hexagonal Al3ZnGd2 (space group P6_3/mmc) / DFT-PBE (remark: metallic, and in good metals electrons carry most of the heat) / Debye mean of the sound speeds: 3.01 km/s / highest sound speed in any direction: 4.87 km/s / lowest sound speed in any direction: 2.50 km/s / acoustic impedance of a polycrystal: 28.9 MRayl / least lattice thermal conductivity at 300 K by Cahill's model: 0.70 W/(m K)
cubic KCs2Sb (space group F-43m) / r2SCAN+rVV10 / Debye mean of the sound speeds: 1.49 km/s / highest sound speed in any direction: 2.71 km/s / lowest sound speed in any direction: 1.00 km/s / acoustic impedance of a polycrystal: 10.1 MRayl / least lattice thermal conductivity at 300 K by Cahill's model: 0.23 W/(m K)
Sr4Re7O28Cl (space group P1) / DFT (r2SCAN) / Debye mean of the sound speeds: 1.45 km/s / highest sound speed in any direction: 3.16 km/s / lowest sound speed in any direction: 0.83 km/s / acoustic impedance of a polycrystal: 10.8 MRayl / least lattice thermal conductivity at 300 K by Cahill's model: 0.38 W/(m K)
monoclinic vanadium pentoxide (V2O5) (space group C2/m) / r2SCAN+rVV10 / Debye mean of the sound speeds: 2.87 km/s / highest sound speed in any direction: 8.64 km/s / lowest sound speed in any direction: 1.97 km/s / acoustic impedance of a polycrystal: 18.5 MRayl / least lattice thermal conductivity at 300 K by Cahill's model: 1.02 W/(m K)
hexagonal PbPdY (space group P-62m) / DFT (r2SCAN) (remark: metallic, and in good metals electrons carry most of the heat) / Debye mean of the sound speeds: 2.01 km/s / highest sound speed in any direction: 3.98 km/s / lowest sound speed in any direction: 1.24 km/s / acoustic impedance of a polycrystal: 36.1 MRayl / least lattice thermal conductivity at 300 K by Cahill's model: 0.48 W/(m K)
hexagonal BiSrRbO3 (space group P6_3) / DFT (r2SCAN) / Debye mean of the sound speeds: 2.28 km/s / highest sound speed in any direction: 4.40 km/s / lowest sound speed in any direction: 1.55 km/s / acoustic impedance of a polycrystal: 21.6 MRayl / least lattice thermal conductivity at 300 K by Cahill's model: 0.56 W/(m K)
polar orthorhombic zirconia / DFT (r2SCAN) / Debye mean of the sound speeds: 4.69 km/s / highest sound speed in any direction: 8.04 km/s / lowest sound speed in any direction: 3.74 km/s / acoustic impedance of a polycrystal: 45.6 MRayl / least lattice thermal conductivity at 300 K by Cahill's model: 1.36 W/(m K)
trigonal MgLuLiN2 (space group P3m1) / DFT (r2SCAN) / Debye mean of the sound speeds: 4.44 km/s / highest sound speed in any direction: 7.02 km/s / lowest sound speed in any direction: 3.67 km/s / acoustic impedance of a polycrystal: 44.3 MRayl / least lattice thermal conductivity at 300 K by Cahill's model: 1.30 W/(m K)
monoclinic XeIBr (space group P2_1/c) / r2SCAN+rVV10 / Debye mean of the sound speeds: 0.98 km/s / highest sound speed in any direction: 2.35 km/s / lowest sound speed in any direction: 0.59 km/s / acoustic impedance of a polycrystal: 6.9 MRayl / least lattice thermal conductivity at 300 K by Cahill's model: 0.15 W/(m K)
rhombohedral YbLi4As2 (space group R-3m) / DFT-PBEsol (remark: metallic, and in good metals electrons carry most of the heat) / Debye mean of the sound speeds: 3.03 km/s / highest sound speed in any direction: 4.71 km/s / lowest sound speed in any direction: 2.41 km/s / acoustic impedance of a polycrystal: 21.3 MRayl / least lattice thermal conductivity at 300 K by Cahill's model: 0.77 W/(m K)